Computed values

LDA predicts that WCrO6 (space group P4cc) has a cell volume V (16 atoms) of 189.1 Å³.
HSE06 gives Ti2Cu3Ag (space group P-6m2) a cell volume V of 85.38 Å³ and a number of atoms in the cell of 6.
rVV10 gives SrMgCuGa (space group R3m) a cell volume V (hexagonal axes) of 297.7 Å³ and a number of formula units Z of 3.
HSE06 predicts that Sr9P5N12 (space group C2/m) has a cell volume V (104 atoms) of 1661 Å³.
MACE-MPA-0 (machine-learned potential) predicts that D022 VPt3 (space group I4/mmm) (remark: not the ground state) has a cell volume V of 119.7 Å³ and a number of atoms in the cell of 8.
r2SCAN+rVV10 gives Ba3AcAs3 (space group R3c) a cell volume V (hexagonal axes) of 1430 Å³, a number of formula units Z of 6 and a volume per atom of 34.04 Å³.
r2SCAN gives NaCl-type CrC (remark: doubtful) a cell volume V (8 atoms) of 71.38 Å³.
HSE06 predicts that Lu2ThS4 (space group P2/m) has a cell volume V of 166.3 Å³ and a number of atoms in the cell of 7.
r2SCANh gives gamma-Ni2SiO4 a cell volume V of 516.9 Å³ and a number of formula units Z of 8.
PET-OMAD-S (machine-learned potential) predicts that NbPbS2 (space group P63/mmc) has a cell volume V (Z = 2) of 170.6 Å³ and a volume per atom of 21.33 Å³.
r2SCAN+U+rVV10 predicts that La2NiO4 (space group I4/mmm) has a cell volume V (Z = 2) of 187.0 Å³.
r2SCAN predicts that hexagonal K3Sb has a cell volume V of 344.1 Å³ and a number of atoms in the cell of 8.
PBEsol gives Ba2AuP (space group R3m) a cell volume V (hexagonal axes, Z = 3) of 417.2 Å³ and a volume per atom of 34.76 Å³.
PBEsol gives Ba4Hf3Se10 (space group I4/mmm) a cell volume V of 971.7 Å³ and a number of formula units Z of 2.
PBE gives In4P2AsSb (space group R3m) a cell volume V (hexagonal axes) of 711.2 Å³ and a number of atoms in the cell of 24.
r2SCAN predicts that Rb2CdSn (space group Cmcm) has a cell volume V (16 atoms) of 671.5 Å³.
r2SCANh gives NdAgTe2 (space group P-421m) a cell volume V (Z = 2) of 256.5 Å³ and a volume per atom of 32.06 Å³.
r2SCAN+rVV10 predicts that Al4PAs3 (space group Amm2) has a cell volume V of 354.0 Å³ and a number of formula units Z of 2.
r2SCAN gives LiPaNpO6 (space group P-31c) a cell volume V of 236.5 Å³, a number of atoms in the cell of 18 and a volume per atom of 13.14 Å³.
r2SCAN predicts that BaCo2SnN2 (space group P1) has a cell volume V (18 atoms) of 330.5 Å³.
PBEsol gives rock-salt BaSe (space group Fm-3m) a cell volume V of 281.0 Å³ and a number of atoms in the cell of 8.
PBE predicts that ZrTiPt2Si2 (space group Pmn21) has a cell volume V of 189.6 Å³ and a number of atoms in the cell of 12.
rMS-RPBEl predicts that Sr2Pd (space group I4/mmm) has a cell volume V (6 atoms) of 219.6 Å³.
r2SCAN gives Fr3CrH6 (space group Fm-3m) a cell volume V (Z = 4) of 834.8 Å³.